Os2Si3 (Pbcn); DFT-r2SCAN; average Bader volume of Os 19.2 Å³; average Bader volume of Si 10.6 Å³
C10H18Cl4CoN2O2 (P-1); r2SCAN+rVV10; average Bader volume of N 9.3 Å³; average Bader volume of H 4.7 Å³; average Bader volume of Co 12.5 Å³; average Bader volume of C 9.6 Å³; average Bader volume of O 17.1 Å³; average Bader volume of Cl 32.4 Å³